Calculated properties

| Compound | Space group | Theory | Lattice vibrational entropy at 50 K [J/(mol K)] | Lattice vibrational entropy at 100 K [J/(mol K)] | Lattice vibrational entropy at 200 K [J/(mol K)] | Lattice vibrational entropy at 298 K [J/(mol K)] | Lattice vibrational entropy at 600 K [J/(mol K)] | Lattice vibrational entropy at 1000 K [J/(mol K)] | experiment |
|---|---|---|---|---|---|---|---|---|---|
| YMg2 Laves phase | - | DFT-r2SCAN | 10.5 | 35.1 | 75.9 | 103.2 | 153.9 | 192.0 | - |
| TbMgNi | Cmcm | DFT-r2SCAN | 14.1 | 42.9 | 86.1 | 114.3 | 165.6 | 203.4 | - |
| Y2MnO4(AsO4) | I-4m2 | r²SCAN+U | 12 | 54 | 150 | 230 | 406 | 548 | - |
| vanadium(III) oxyfluoride (VOF) | #4 | r²SCAN+U | 1.5 | 9.3 | 31.8 | 52.5 | 97.8 | 134.4 | - |
| AgZn2AlS4 | I-42m | DFT-r2SCAN | 31.2 | 82.4 | 172.8 | 240.0 | 371.2 | 471.2 | - |
| chromium aluminium carbide MAX phase (Cr2AlC) | - | DFT-r2SCAN | 1.2 | 10.8 | 41.2 | 68.8 | 128.8 | 177.6 | - |
| BaZnOTe | P63mc | r²SCAN+rVV10 | 24.0 | 60.0 | 112.8 | 148.0 | 214.8 | 264.8 | - |
| ZnFeF5·2H2O | #74 | r²SCAN+U | 18 | 68 | 166 | 247 | 419 | 559 | - |
| zinc tellurite (ZnTeO3) | #61 | DFT-r2SCAN | 12.0 | 37.5 | 83.0 | 119.5 | 195.5 | 256.0 | - |
| lanthanum(III) molybdate (La2Mo3O12) | #15 | DFT-r2SCAN | 39 | 119 | 267 | 384 | 634 | 838 | standard entropy = 390 J/(mol K) (monoclinic) |
| α-manganese monotelluride (MnTe) | #194 | r²SCAN+rVV10 | 12.6 | 35.2 | 65.8 | 84.8 | 119.2 | 144.6 | standard entropy = 22.4 cal/(mol K) (298 K) |
| indium aluminum nitride (InAl2N3) | #36 | DFT-r2SCAN | 3.6 | 16.8 | 49.8 | 83.4 | 166.2 | 237.0 | - |
| magnesium chromite (MgCr2O4) | #63 | r²SCAN+U | 2.8 | 15.4 | 58.1 | 102.2 | 204.4 | 288.4 | MgCr2O4 (cubic, Fd-3m): standard entropy = 119 J/(mol K) |
| CaMnGe | P4/nmm | DFT-r2SCAN | 7.5 | 30.6 | 71.4 | 99.0 | 149.7 | 187.5 | - |
| 15R-zinc monosulfide (ZnS) | - | DFT-r2SCAN | 5.8 | 18.2 | 41.4 | 58.4 | 91.4 | 116.4 | ZnS (phase not stated): standard entropy = 57.7 J/(mol K) (298 K) |
| lanthanum gold oxide (LaAu2O4) | #15 | DFT-r2SCAN | 19.6 | 58.1 | 126.0 | 179.9 | 289.8 | 375.9 | - |
| Ag2HgGeS4 | Pc | DFT-r2SCAN | 71.2 | 139.2 | 242.4 | 312.8 | 446.4 | 547.2 | - |
| AgZnAsO4 | #82 | DFT-r2SCAN | 30.8 | 70.0 | 134.4 | 183.4 | 288.4 | 372.4 | - |
| stannite-type Cu2FeGeSe4 | - | DFT-r2SCAN | 38.4 | 107.2 | 216.8 | 290.4 | 425.6 | 527.2 | - |
| platinum chromium oxide (PtCr2O6) | #58 | r²SCAN+U | 5.4 | 23.4 | 78.3 | 134.1 | 263.7 | 371.7 | - |
| Rb2CdP2O7 | #14 | DFT-r2SCAN | 44 | 110 | 214 | 292 | 460 | 601 | - |
| ordered BaAs0.5P0.5 | #8 | r²SCAN+rVV10 | 13.8 | 35.2 | 64.8 | 83.6 | 117.8 | 143.0 | - |
| potassium lithium europium fluoride (K5Li2EuF10) | #62 | DFT-r2SCAN | 40 | 149 | 355 | 504 | 797 | 1022 | - |
| calcium lanthanum zirconium oxide (CaLa2ZrO6) | #146 | DFT-r2SCAN | 18 | 61 | 153 | 229 | 386 | 509 | - |